formula & symmetry & theory & log moment slope with log volume & hydrostatic bulk modulus [GPa] \\
\hline
BiFePtO6 & P-31c & r2SCAN+U & -0.05 & 137 \\
SrRhO3 & Cmcm & r2SCAN & 0.07 & 163 \\
Ti2Co2In & P4/mbm & r2SCAN & 3.80 & 130 \\
Zr2Fe7 & C2/m & r2SCAN & 0.93 & 142 \\